Simulation summary

1. Na8PdBi7Sb2 in Pm: DFT-r2SCAN unit cell volume 982.8 Å³, number of formula units Z 2, volume per atom 27.30 Å³
2. Cd3F2Br4 in I4/mmm: DFT-PBE conventional cell volume 567.4 Å³, number of atoms in the cell 18
3. 2H-AuAlO2: SevenNet-0 (machine-learned potential) unit-cell volume 92.18 Å³, number of atoms in the cell 8
4. Cs2LiVO4 in I-4, #82: DFT-r2SCAN unit-cell volume 288.5 Å³, number of formula units Z 2
5. LiRbTe in F-43m: DFT-HSE06 cell volume V (12 atoms) 477.3 Å³
6. In2GaAlN4 in Pm: MACE-MPA-0 (machine-learned potential) unit cell volume 107.8 Å³, number of formula units Z 1
7. Hf4FePt in P4/mcc: DFT-r2SCAN unit cell volume 227.7 Å³, number of formula units Z 2
8. MoCu3RuNi3 in Amm2, #38: DFT-PBEsol conventional cell volume 379.3 Å³, number of atoms in the cell 32
9. Cs3Fe8As8 in P4/mmm, #123: DFT-r2SCAN conventional cell volume (Z = 1) 481.1 Å³
10. SrAg3 in R-3m, #166: DFT-PBEsol unit cell volume (hexagonal axes, Z = 3) 290.1 Å³, volume per atom 24.18 Å³
11. MgGa2 in Pnma, #62: DFT-r2SCAN cell volume (12 atoms) 218.6 Å³, volume per atom 18.22 Å³
12. La6RhSe5 in C2/m: r²SCAN+rVV10 unit cell volume 673.0 Å³, number of atoms in the cell 24
13. HoGaBr6 in P-1, #2: r²SCAN+rVV10 unit cell volume (32 atoms) 1062 Å³
14. scandium sesquisulfide (Sc2S3) in C2/m, #12: DFT-PBE unit-cell volume (Z = 4) 427.7 Å³, volume per atom 21.38 Å³
15. Li2La2Ti3O10 in I4/mmm, #139: PET-OMAD-S+D3(BJ) (machine-learned potential) conventional cell volume 376.0 Å³, number of formula units Z 2, volume per atom 11.06 Å³
16. lanthanum copper oxide (La2CuO4) in Cmce, #64: DFT-r2SCAN cell volume 381.1 Å³, number of atoms in the cell 28